DFT results

strontium mercury oxide (SrHgO2) in R-3m, electrons; HSE06+SOC; Seebeck coefficient at 600 K (doping 1e+18 per cm³) -706 μV/K; Seebeck coefficient at 600 K (doping 1e+19 per cm³) -508 μV/K; Seebeck coefficient at 600 K (doping 1e+20 per cm³) -313 μV/K; Seebeck coefficient at 600 K (doping 1e+21 per cm³) -136 μV/K
LiNbO2 (lithium niobite) in R3m, electrons; r2SCAN+SOC; Seebeck coefficient at 600 K (doping 1e+18 per cm³) -818 μV/K; Seebeck coefficient at 600 K (doping 1e+19 per cm³) -620 μV/K; Seebeck coefficient at 600 K (doping 1e+20 per cm³) -422 μV/K; Seebeck coefficient at 600 K (doping 1e+21 per cm³) -228 μV/K
rubidium praseodymium sulfide (RbPrS2) in R-3m, holes; HSE06 hybrid DFT; Seebeck coefficient at 600 K (doping 1e+18 per cm³) 682 μV/K; Seebeck coefficient at 600 K (doping 1e+19 per cm³) 484 μV/K; Seebeck coefficient at 600 K (doping 1e+20 per cm³) 292 μV/K; Seebeck coefficient at 600 K (doping 1e+21 per cm³) 141 μV/K
alpha-stannous pyrophosphate in P21/c, holes; r2SCAN+SOC; Seebeck coefficient at 600 K (doping 1e+18 per cm³) 734 μV/K; Seebeck coefficient at 600 K (doping 1e+19 per cm³) 536 μV/K; Seebeck coefficient at 600 K (doping 1e+20 per cm³) 339 μV/K; Seebeck coefficient at 600 K (doping 1e+21 per cm³) 154 μV/K
anatase HfO2 in I41/amd, holes; r2SCAN+SOC; Seebeck coefficient at 600 K (doping 1e+18 per cm³) 832 μV/K; Seebeck coefficient at 600 K (doping 1e+19 per cm³) 633 μV/K; Seebeck coefficient at 600 K (doping 1e+20 per cm³) 436 μV/K; Seebeck coefficient at 600 K (doping 1e+21 per cm³) 247 μV/K
YAG (YAG) in Ia-3d, holes; r2SCAN+SOC; Seebeck coefficient at 600 K (doping 1e+18 per cm³) 778 μV/K; Seebeck coefficient at 600 K (doping 1e+19 per cm³) 579 μV/K; Seebeck coefficient at 600 K (doping 1e+20 per cm³) 382 μV/K; Seebeck coefficient at 600 K (doping 1e+21 per cm³) 190 μV/K
MgZn(SO4)2 in P21/c, electrons; HSE06+SOC; Seebeck coefficient at 600 K (doping 1e+18 per cm³) -504 μV/K; Seebeck coefficient at 600 K (doping 1e+19 per cm³) -309 μV/K; Seebeck coefficient at 600 K (doping 1e+20 per cm³) -133 μV/K
pyrite-type silicon diphosphide in Pa-3, electrons; HSE06+SOC; Seebeck coefficient at 600 K (doping 1e+18 per cm³) 21 μV/K; Seebeck coefficient at 600 K (doping 1e+19 per cm³) 21 μV/K; Seebeck coefficient at 600 K (doping 1e+20 per cm³) 18 μV/K; Seebeck coefficient at 600 K (doping 1e+21 per cm³) -30 μV/K